DFT results

With r²SCAN, we obtain for CsNa2Cu3As2 (R-3m) an energy above the ground-state hull of 0.0 meV atom⁻¹, a cohesive energy (E_coh) of 2.92 eV per atom and a crystal density of 4.46 g/cm^3.

With PBE0, we obtain for Ba4N2HCl (R-3m) (remark: without LO-TO splitting) a highest-frequency Γ mode without LO–TO splitting of 737 cm⁻¹.

Calculations on Hf4CuGa (P4/mcc, tetragonal) with r²SCAN yield a mean atomic volume of 19.1 Å3/atom.

With r2SCAN+U, we obtain for MgVSiO5 (P1, triclinic) an elastic constant C45 of 5.8 GPa, an elastic constant C46 of -0.8 GPa and an elastic constant C56 of 22.2 GPa.

With r2SCAN+rVV10, we obtain for BaSrGe4Sb4 (P2/m, monoclinic) a ΔE_f of -0.34 eV per atom.

With r2SCAN+rVV10, we obtain for Sr4Bi3 (I-43d, cubic) an avg. Bader charge (Sr) of 1.35 e and an avg. Bader charge (Bi) of -1.81 e.

With r2SCAN+U, we obtain for lithium nickel borate (P-1, triclinic) a net magnetic moment μ of 0.00 μ_B/atom.

Calculations on marinite Li2Co(SO4)2 with r2SCAN+U yield a mean onsite force constant of the lithium atoms of 68 N/m, a mean onsite force constant of the cobalt atoms of 156 N/m, a mean onsite force constant of the sulfur atoms of 1260 N/m and a mean onsite force constant of the oxygen atoms of 373 N/m.

With SevenNet-0 (machine-learned potential), we obtain for KLiS (P-6m2, hexagonal) a lowest Γ-point phonon frequency excluding acoustic modes (imaginary reported as negative) of 99.96 cm⁻¹.

With r2SCAN with HSE06 band edges, we obtain for an O_N center in Ba4B2ON4 (Cmce, orthorhombic) (under the most favorable growth conditions for the defect) a formation energy (charge +1, Fermi level at VBM) of -1.62 eV and a formation energy (charge -1, Fermi level at VBM) of 4.87 eV.

Calculations on the (31-1) surface of MgGa4O7 (C2/c, monoclinic) (top layer 2 O, then Ga2O, from the bulk band edges) with r²SCAN yield a valence band maximum below the vacuum level of 7.83 eV.

With r2SCAN+D3(BJ), we obtain for C7H10N2O2 (P-1) (at 4 GPa) (remark: without LO-TO splitting) a highest-frequency Γ mode without LO–TO splitting of 3254 cm⁻¹.

Calculations on V5Se8 (C2/m) with r²SCAN yield an elastic constant C46 of -5.3 GPa.

With PBEsol, we obtain for ordered Mg0.25Cd0.75Te (P-4m2, tetragonal) a mean atomic volume of 33.8 Å3/atom.

Calculations on Ti4GaC2O (P-6m2, hexagonal) with AM05 yield a DOS within ~0.2 eV of E_F of 0.368 states/eV per atom.

Calculations on CsNaAg2I4 (I222) with r2SCAN+rVV10 yield an electric field gradient V_zz at Cs of 1.28 ×10²¹ V/m², a Cs quadrupolar asymmetry parameter η_Q of 0.60, a Cs quadrupolar coupling constant C_Q (absolute value) of 0.106 MHz, a highest Cs NQR frequency of 0.022 MHz, an electric field gradient V_zz at Na of -0.23 ×10²¹ V/m² and a Na quadrupolar asymmetry parameter η_Q of 0.31.

With r²SCAN, we obtain for MnPtAl (P63/mmc, hexagonal) an incompressibility of 154 GPa.

With r²SCAN, we obtain for CaRhAuSi2 (I-4m2, tetragonal) an electric field gradient V_zz at Ca of -0.40 ×10²¹ V/m², a Ca quadrupolar asymmetry parameter η_Q of 0.00, a Ca quadrupolar coupling constant C_Q (absolute value) of 0.397 MHz, a highest Ca NQR frequency of 0.085 MHz, an electric field gradient V_zz at Rh of -3.28 ×10²¹ V/m² and a Rh quadrupolar asymmetry parameter η_Q of 0.00.

With r2SCAN with HSE06 band edges, we obtain for a N_O center in Ta2O3(TeO3)2 (P21/c, monoclinic) (crystallographic site 4e, x/a = 0.28, y/b = 0.07, z/c = 0.91) a (2+/3+) CTL above the VBM of 1.75 eV and a (2+/3+) CTL below the CBM of 2.92 eV.

Calculations on strontium magnesium molybdenum oxide (P21/c, monoclinic) with r2SCAN + spin-orbit coupling yield a valence-band spin splitting of 0.00 meV, a valence-band linear Rashba/Dresselhaus spin-splitting coefficient of 0.00 eV Å, a conduction band spin-splitting energy of 0.00 meV and a spin-splitting strength α in the conduction band of 0.00 eV Å.

With r2SCAN+rVV10 with HSE06 band edges, we obtain for a Cu(111) (Fm-3m) contact on Ba2Bi2O5(10-1) (P21/c) (remark: this method failed a lab check: a barrier's change between two metals on one substrate) a Schottky barrier to the conduction band of 0.897 eV and a Schottky barrier to the valence band of 1.83 eV.

Calculations on GaHf2Te4 (C2/m, monoclinic) with r2SCAN+rVV10 yield a resistivity × MFP, worst axis of 77.4 ×10⁻¹⁶ Ω m².

Calculations on NaTlIn2Cl4 (P2/m) with vdW-DF2 yield a ΔE_f of -1.56 eV per atom.

With r²SCAN, we obtain for Ca4GdSe5 (I4/mmm, tetragonal) a calculated E_gap of 0.00 eV.